Calculated properties

- C$_{10}$H$_{15}$N$_3$O$_8$ (P1, triclinic): HSE06+D3 unit-cell volume (Z = 1) 306.2 Å³, volume per atom 8.506 Å³
- BrPTa (P$\bar{3}$m1, trigonal): LDA unit-cell volume 223.2 Å³, number of formula units Z 4
- CuTaTi (P4/nmm, tetragonal): PBEsol unit-cell volume 91.22 Å³, number of formula units Z 2
- In$_2$Se$_4$Sr (Fddd, orthorhombic): r2SCAN+rVV10 unit-cell volume 6525 Å³, number of formula units Z 32
- RbMnOF (Cc): r²SCAN unit-cell volume 292.6 Å³, number of formula units Z 4, volume per atom 18.29 Å³
- MnNi$_6$Zn (P4/mmm, tetragonal): PBEsol unit-cell volume (Z = 1) 86.43 Å³
- BeLaO$_4$Y (P2$_1$/c, monoclinic): r²SCAN unit-cell volume 326.2 Å³, number of formula units Z 4, volume per atom 11.65 Å³
- Cu$_4$PdSb (F$\bar{4}$3m, cubic): LDA unit-cell volume 316.4 Å³, number of formula units Z 4
- HfSSe$_5$Sn$_2$ (P3m1, trigonal): r2SCAN+D3(BJ) unit-cell volume (9 atoms) 229.0 Å³
- tistarite (O$_3$Ti$_2$): PBEsol unit-cell volume (hexagonal axes, 30 atoms) 305.2 Å³
- GaBN2 (R3m): PBEsol unit-cell volume (hexagonal axes, 12 atoms) 102.8 Å³
- Au4MoO4 (Pca21): r²SCAN unit-cell volume 1063 Å³, number of atoms in the cell 72
- HgP (R$\bar{3}$m, rhombohedral): r²SCAN unit-cell volume (hexagonal axes, 12 atoms) 290.9 Å³
- Pb$_3$Se$_2$Te (C2/m, monoclinic): PBE unit-cell volume 761.2 Å³, number of atoms in the cell 24
- SiC (Imm2): GFN1-xTB (tight binding) unit-cell volume (Z = 6) 139.3 Å³
- Ag$_4$Hg$_2$S$_7$SeSn$_2$ (P1, triclinic): PBEsol unit-cell volume 389.4 Å³, number of formula units Z 1